compound & symmetry & system & functional & remark & result \\
\hline
tetragonal Mo$_5$Ge$_3$ & #140 & uniaxial [001] strain of +1.5% & DFT-PBEsol & - & density of states within about 0.4 eV of the Fermi level 0.698 states/eV per atom; energy relative to the unstrained cell 3.098 meV/atom; uniaxial stress, positive in tension 4.320 GPa \\
orthorhombic SrSi$_6$N$_8$ & #44 & - & DFT (r2SCAN) & - & electronic permittivity by r2SCAN 4.29 \\
triclinic LiLa$_2$VO$_6$ & #2 & free carriers (electrons) & HSE06 + spin-orbit coupling & The electrons are so heavy that they may hop rather than move in bands, which the calculation assumes & Seebeck coefficient at 600 K (doping 1e+18 per cm³) -819 μV/K; Seebeck coefficient at 600 K (doping 1e+19 per cm³) -621 μV/K; Seebeck coefficient at 600 K (doping 1e+20 per cm³) -422 μV/K; Seebeck coefficient at 600 K (doping 1e+21 per cm³) -222 μV/K \\
monoclinic AgAsSeS & #6 & - & DFT (r2SCAN) & - & mean Bader charge (Ag) 0.46 e; mean Bader charge (As) 0.66 e; mean Bader charge (Se) -0.41 e; mean Bader charge (S) -0.71 e \\
triclinic zinc orthoborate & #2 & - & DFT (r2SCAN) & - & bulk modulus 84 GPa \\
tetragonal B$_2$CS & #122 & - & PET-OMAD-S (machine-learned potential) & - & formation energy -0.26 eV/atom \\
Ti$_5$Si$_3$(0001)/Si(111) contact with In dopant atoms on interfacial Si sites & - & 1.95 × 10¹⁴ atoms per square centimeter & DFT (r2SCAN) & another sort of site lies lower; the contact is strongly strained; an idealized interface; this method failed its lab check & segregation energy (from the interior of Si) -1.58 eV; segregation energy (from the interior of Ti5Si3) -1.84 eV; partition energy (inside Ti5Si3 less inside Si) 0.26 eV \\
tetragonal Zn$_2$GeSiN$_4$ & #82 & - & DFT (r2SCAN) & - & largest Pockels coefficient 0.52 pm/V; largest n3r 6.13 pm/V; largest n3r over the permittivity along the field 0.64 pm/V \\
La3CuGeSe7 & P63 & F on Se's site, site 6c at 0.1 0.58 0.26, in the growth that favours it most & r²SCAN+rVV10 with HSE06 band edges & - & formation energy with Fermi level in mid gap 1.74 eV \\
Ba2AgZnSn2 & P-6m2 & - & DFT (r2SCAN) & - & wavelength (dip in reflectance) 450 nm; reflectance (dip in reflectance) 27 % \\
CrV3O9 & C2/c & - & r²SCAN+U & - & mean Bader charge (Cr) 2.00 e; mean Bader charge (V) 2.33 e; mean Bader charge (O) -1.00 e \\
hexagonal HoIr$_3$B$_2$ & #191 & - & DFT (r2SCAN) & - & unscreened plasma energy of free electrons 4.40 eV; least unscreened plasma energy over polarisations 3.34 eV; lowest plasmon 21.94 eV; sunlight absorbed by an opaque piece 44 %; daylight through a 10 nm film 22 %; width of hyperbolic range 0.00 eV \\